We ran r²SCAN on TlBa2Ta3O10 (#123) and found that its density is 8.02 g/cm³, its energy above competing phases is 30 meV/atom and its cohesive energy is 6.67 eV/atom. When BeCN2 (#167) is calculated with r²SCAN, the formation energy is -0.4 eV/atom. When TlVF3 (#194) is calculated with r2SCAN+rVV10, the formation energy is -2.6 eV/atom. When a (111) slab of UN2 (#225) is calculated with r2SCAN+rVV10, the surface ionization energy is 5.6 eV. When fluorite CaF2 (-1% (001) biaxial strain) is calculated with PBE+D3(BJ), the hole mass (harmonic mean over directions) is 1.942 m_e, the energy relative to the unstrained cell is 1.921 meV/atom and the mean in-plane stress, positive in tension is -1.840 GPa. We ran PBE on the H–Si–S–Si(O)–H dimer structure under +1% strain and found that its strain and crowding energy is 0.88 eV per dimer and its ionisation energy is 5.19 eV. We ran r²SCAN on ordered Zr0.2Ti0.8N (#166) and found that its volume is 10 Å³/atom. We ran r²SCAN on Zr3IrGa5 (#189) and found that its formation energy is -0.7 eV/atom. When cubic BAs (#216) is calculated with GFN1-xTB (tight binding), the mean electron effective mass is 0.35 m_e. When ordered Hf0.5Ti0.5N (#187) is calculated with MACE-MPA-0 (machine-learned potential), the volume is 11 Å³/atom. Experimentally, Li3NbS4 (rock salt) has a density of 2.92 g/cm³ (powder, mechanochemically prepared, may contain amorphous phase, gas pycnometry). We ran r2SCANh on Li3NbS4 (#121) and found that its calculated least direct gap is 3.59 eV, its density is 2.32 g/cm³ and its energy above competing phases is 18 meV/atom. We ran r²SCAN on RuOs2B2 (#139) and found that its density is 14.39 g/cm³, its energy above competing phases is 618 meV/atom, its cohesive energy is 6.61 eV/atom and its states at Fermi level is 0.70 per eV per atom. When La2YMn3P3O3 (#67) is calculated with r²SCAN, the formation energy is -2.2 eV/atom. We ran r2SCAN+rVV10 on CsCl-type YTl (Pm-3m) and found that its calculated band gap is 0.0 eV. When the arsenic defect in Al8Ga28N36 is calculated with VASP (PBE+U), the level above the valence edge is 0.3470 eV, the barrier to hole capture is 0.00741 eV and the log10 of the hole capture coefficient is -6.44 cm³/s. When CsInTe3 (P21/c) (compare: mixture) is calculated with PBE, the volume in PBE is 46.84 Å³ per atom and the formation energy in PBE is -0.581 eV per atom.